Computed values

[DFT (r2SCAN)] FeRu [#123]: reflectance (450 nm) = 63 %, reflectance (550 nm) = 63 %, reflectance (633 nm) = 64 %, reflectance (650 nm) = 64 %
[DFT (r2SCAN)] Fe7Pt [#229]: reflectance (450 nm) = 51 %, reflectance (550 nm) = 56 %, reflectance (633 nm) = 57 %, reflectance (650 nm) = 58 %
[DFT (r2SCAN)] BaAuIn5 [P4/mmm]: reflectance (450 nm) = 68 %, reflectance (550 nm) = 69 %, reflectance (633 nm) = 74 %, reflectance (650 nm) = 75 %
[DFT (r2SCAN)] AgCuSn2Sr [#119]: reflectance (450 nm) = 54 %, reflectance (550 nm) = 42 %, reflectance (633 nm) = 40 %, reflectance (650 nm) = 39 %
[DFT (r2SCAN)] Ca3Au [Pnma]: reflectance (450 nm) = 61 %, reflectance (550 nm) = 67 %, reflectance (633 nm) = 69 %, reflectance (650 nm) = 70 %
[DFT (r2SCAN)] P2Pd5Sr [#71]: reflectance (450 nm) = 43 %, reflectance (550 nm) = 47 %, reflectance (633 nm) = 46 %, reflectance (650 nm) = 46 %
[DFT (r2SCAN)] PtRhZr4 [#97]: reflectance (450 nm) = 52 %, reflectance (550 nm) = 58 %, reflectance (633 nm) = 59 %, reflectance (650 nm) = 59 %
[DFT (r2SCAN)] C4Hf8N3O [#166]: reflectance (450 nm) = 18 %, reflectance (550 nm) = 54 %, reflectance (633 nm) = 68 %, reflectance (650 nm) = 70 %
[DFT (r2SCAN)] Cu11LaNi [#12]: reflectance (450 nm) = 53 %, reflectance (550 nm) = 63 %, reflectance (633 nm) = 66 %, reflectance (650 nm) = 66 %
[DFT (r2SCAN)] Fe4RhZr [#216]: reflectance (450 nm) = 53 %, reflectance (550 nm) = 60 %, reflectance (633 nm) = 64 %, reflectance (650 nm) = 64 %
[r2SCAN+rVV10] AuSbY [#156]: reflectance (450 nm) = 41 %, reflectance (550 nm) = 45 %, reflectance (633 nm) = 43 %, reflectance (650 nm) = 43 %
[DFT (r2SCAN)] IrNb12Sn3 [#47]: reflectance (450 nm) = 57 %, reflectance (550 nm) = 61 %, reflectance (633 nm) = 65 %, reflectance (650 nm) = 65 %
[DFT (r2SCAN)] Zr4SnS8 [R-3m]: reflectance (450 nm) = 38 %, reflectance (550 nm) = 30 %, reflectance (633 nm) = 24 %, reflectance (650 nm) = 24 %
[DFT (r2SCAN)] AgSn5 [#65]: reflectance (450 nm) = 81 %, reflectance (550 nm) = 82 %, reflectance (633 nm) = 83 %, reflectance (650 nm) = 83 %
[DFT (r2SCAN)] Co2Fe5 [#139]: reflectance (450 nm) = 51 %, reflectance (550 nm) = 52 %, reflectance (633 nm) = 57 %, reflectance (650 nm) = 58 %
[DFT (r2SCAN)] Ba3Pt2Sn4 [#12]: reflectance (450 nm) = 44 %, reflectance (550 nm) = 43 %, reflectance (633 nm) = 45 %, reflectance (650 nm) = 45 %
[DFT (r2SCAN)] Co8Au [I4/mmm]: reflectance (450 nm) = 61 %, reflectance (550 nm) = 66 %, reflectance (633 nm) = 68 %, reflectance (650 nm) = 68 %
[DFT (r2SCAN)] IrNb2Pd2 [#71]: reflectance (450 nm) = 55 %, reflectance (550 nm) = 55 %, reflectance (633 nm) = 58 %, reflectance (650 nm) = 58 %
[DFT (r2SCAN)] TaNbB4 [Immm]: reflectance (450 nm) = 67 %, reflectance (550 nm) = 70 %, reflectance (633 nm) = 70 %, reflectance (650 nm) = 71 %
[DFT (r2SCAN)] Ag2Ga2Sr [#139]: reflectance (450 nm) = 72 %, reflectance (550 nm) = 79 %, reflectance (633 nm) = 80 %, reflectance (650 nm) = 80 %
[DFT (r2SCAN)] AuCu5Pd2 [#139]: reflectance (450 nm) = 56 %, reflectance (550 nm) = 62 %, reflectance (633 nm) = 66 %, reflectance (650 nm) = 67 %
[DFT (r2SCAN)] RbNaHg4 [P6/mmm]: reflectance (450 nm) = 40 %, reflectance (550 nm) = 40 %, reflectance (633 nm) = 54 %, reflectance (650 nm) = 55 %
[DFT (r2SCAN)] Ga8Ge [#69]: reflectance (450 nm) = 87 %, reflectance (550 nm) = 87 %, reflectance (633 nm) = 88 %, reflectance (650 nm) = 88 %
[DFT (r2SCAN)] Ge3Rh4Y2Zn [#115]: reflectance (450 nm) = 48 %, reflectance (550 nm) = 52 %, reflectance (633 nm) = 52 %, reflectance (650 nm) = 53 %
[DFT (r2SCAN)] Al7Cu16Zr6 [#225]: reflectance (450 nm) = 47 %, reflectance (550 nm) = 57 %, reflectance (633 nm) = 59 %, reflectance (650 nm) = 59 %
[DFT (r2SCAN)] Ag2Au8Ge [#123]: reflectance (450 nm) = 52 %, reflectance (550 nm) = 70 %, reflectance (633 nm) = 84 %, reflectance (650 nm) = 85 %
[DFT (r2SCAN)] Ag2Ba4N [#139]: reflectance (450 nm) = 37 %, reflectance (550 nm) = 27 %, reflectance (633 nm) = 35 %, reflectance (650 nm) = 35 %
[DFT (r2SCAN)] AgRhSc2 [#123]: reflectance (450 nm) = 35 %, reflectance (550 nm) = 33 %, reflectance (633 nm) = 48 %, reflectance (650 nm) = 51 %
[DFT (r2SCAN)] AgMg2Pd2Zn5 [#127]: reflectance (450 nm) = 68 %, reflectance (550 nm) = 80 %, reflectance (633 nm) = 82 %, reflectance (650 nm) = 81 %
[DFT (r2SCAN)] Ge4LaPd6 [#187]: reflectance (450 nm) = 47 %, reflectance (550 nm) = 50 %, reflectance (633 nm) = 50 %, reflectance (650 nm) = 51 %
[DFT (r2SCAN)] Al5Ir4Nb [#123]: reflectance (450 nm) = 42 %, reflectance (550 nm) = 48 %, reflectance (633 nm) = 52 %, reflectance (650 nm) = 53 %
[DFT (r2SCAN)] B4Rh4Th [#137]: reflectance (450 nm) = 47 %, reflectance (550 nm) = 48 %, reflectance (633 nm) = 48 %, reflectance (650 nm) = 48 %